Calculated properties

With r2SCAN + spin-orbit coupling, we obtain for holes in monoclinic Ag2HgGeTe3S in No. 8 (remark: The undoped crystal's own electrons and holes change the coefficient by 10 μV/K or more up to 10¹⁹ per cm³ at 600 K and up to 10²⁰ at 900 K, and the second set's often at heavier doping and lower temperature too. Those values, of which some even have their sign reversed, hang on the gap, and on giving electrons and holes the same relaxation time. r2SCAN usually makes a gap too narrow. HSE06 gives these bands a gap of 0.62 eV) a highest power factor over relaxation time (with a coefficient of at least 100 microvolt per K, 300 K) of 6.2 ×10¹⁰ W/(m K² s).
With MS-PBEl, we obtain for tetragonal ordered Mg0.25Hg0.75Te in No. 121 (remark: doubtful: the gap is so narrow that the bands may be crossed or inverted) a computed band gap of 0.1 eV.
Calculations on BiCrO4F in C2/m with r2SCAN yield a highest mode slope of 2.2 cm-1/GPa, a highest mode Gruneisen parameter of 0.12 and a bulk modulus of 53 GPa.
With PET-OMat-S (machine-learned potential), we obtain for tetragonal Cu8Ga in No. 139 (remark: without LO-TO splitting) a highest zone-center phonon frequency of 212 cm⁻¹.
Calculations on Ag2MgCr2O8 in Amm2 with r2SCAN yield a distance to the next valence band of 0.37 eV.
With HSE06, we obtain for tetragonal Sr2Pd3PtSb4 in No. 115 a computed band gap of 0.0 eV.
With r2SCAN with HSE06 band edges, we obtain for rubidium on the thulium site in rhombohedral RbTmO2 in No. 166 (in the growth regime where the defect forms most readily) (remark: further charges may be stable) a formation energy with Fermi level at valence band top (charge -1) of 4.23 eV and a formation energy with Fermi level at valence band top (charge -2) of 5.97 eV.
With HSE06, we obtain for interstitial Cl at the Er3Si5(0001)/Si(111) interface (areal density 1.3 × 10¹⁴ cm⁻²) (remark: another sort of site lies lower; a coarse k-mesh; a lone dopant may differ; an idealized interface; the same calculation in r2SCAN failed its lab check) a shift of the electron barrier (doped less clean) of 0.04 eV.
With HSE06, we obtain for LiAlS2 in Pna21 a formation energy of -1.4 eV per atom.
With PBEsol0, we obtain for Cu2ZnCl4 in P-42m a computed smallest direct gap of 3.758 eV.
Calculations on monoclinic C6H6N4S2 in No. 14 with r2SCAN+rVV10 yield a field gradient Vzz (S) of 17.2 ×10²¹ V/m², a field gradient's asymmetry (S) of 0.78, a quadrupole coupling size (S) of 28.8 MHz and a highest NQR line (S) of 15.8 MHz.
With r2SCAN+rVV10 with HSE06 band edges, we obtain for arsenic on the silver site in monoclinic Rb2AgAs3Se6 in No. 14 (remark: further charges may be stable) an emission width at 300 K (electron capture at charge +2) of 0.39 eV.
With r2SCAN+rVV10, we obtain for monoclinic PaPuBr6 in No. 12 a formation energy of -1.7 eV per atom.
With r2SCAN, we obtain for the (001) facet of orthorhombic TiCuIn in No. 63 (TiCuIn termination above TiCuIn) a tensile surface stress averaged over directions of 1.7 N/m.
With HSE06 + spin-orbit coupling, we obtain for electrons in K2Hg3Ge2S8 in C2 a Seebeck coefficient at 300 K (doping 1e+18 per cm³) of -378 μV/K, a Seebeck coefficient at 300 K (doping 1e+19 per cm³) of -190 μV/K and a Seebeck coefficient at 300 K (doping 1e+20 per cm³) of -58 μV/K.
Calculations on orthorhombic LaZnIn2 in No. 63 with r2SCAN yield a states at the Fermi level per eV per atom of its element (La 5d) of 0.87, a states at the Fermi level per eV per atom of its element (La 4f) of 0.10, a states at the Fermi level per eV per atom of its element (Zn 3d) of 0.014, a states at the Fermi level per eV per atom of its element (In 5s) of 0.072 and a states at the Fermi level per eV per atom of its element (In 5p) of 0.31.
Calculations on orthorhombic CaSn4 in No. 63 with r2SCAN yield a formation energy of -0.3 eV per atom.
Calculations on monoclinic KLuYSbO6 in No. 5 with r2SCAN yield a shear modulus of 36 GPa and a Young's modulus of 91 GPa.
With PET-OMAD-S+D3(BJ) (machine-learned potential), we obtain for monoclinic NaTlZnS2 in No. 12 a lowest optical phonon at the zone centre (negative if imaginary) of 36.00 cm⁻¹.
With r2SCAN, we obtain for monoclinic ordered LaHf0.5Ti0.5O2N in No. 4 a bulk modulus of 184 GPa.
With r2SCAN+D3(BJ), we obtain for hexagonal TiSSe in No. 186 a density of states within about 0.2 eV of the Fermi level of 0.222 states/eV per atom.
Calculations on andradite garnet Ca3Fe2Si3O12 with r2SCAN+U yield a highest mode slope of 4.9 cm-1/GPa, a highest mode Gruneisen parameter of 0.76, a least Gruneisen parameter of modes from 50 cm-1 of 0.47 and a bulk modulus of 155 GPa. Experiment gives it a bulk modulus of 158.8 GPa (andradite, 298 K).
With r2SCAN, we obtain for tetragonal MnPt12Sn3 in No. 123 a volume of 16 Å³ per atom.
Calculations on monoclinic ordered GeSe0.5S0.5 in No. 11 with r2SCAN+rVV10 yield an electron mass within layers of 0.61 m_e, an electron density of states mass of 1.4 m_e, an effective density of conduction states at 300 K of 4.4e+19 per cm³, a distance to the next conduction band of 0.00 eV, a hole mass of 0.91 m_e and a hole mass within layers of 1.7 m_e.